We ran r²SCAN+rVV10 on GaZr4N3 [P63/mmc] and found that its ρ is 7.08 g/cm3, its E_hull (compound itself excluded from the hull) is 36 meV atom⁻¹, its E_coh is 6.84 eV/atom and its density of states at the Fermi level is 0.24 per eV per atom.

When NbGe2 [Fddd] is calculated with r2SCAN, the ρ is 8.13 g/cm3, the E_hull (compound itself excluded from the hull) is 24 meV atom⁻¹, the E_coh is 5.02 eV/atom and the density of states at the Fermi level is 0.36 per eV per atom. Experimentally, NbGe2 (CrSi2 type, P6222) has a density of 8.2 g/cm³ (x-ray density).